Calculated properties

Formula; Space group; Method; Remark; Magnetic moment per formula unit [μB]
MoP₂Si₂Te₂; P-6m2; r2SCAN+rVV10; -; 0.00
B₂CoRuZn; Amm2; r2SCAN+rVV10; -; 0.00
Mg2NiO4; Imma; r2SCAN+U; -; 0.00
SeV; P6₃/mmc; LDA+SOC; not the ground state; 2.31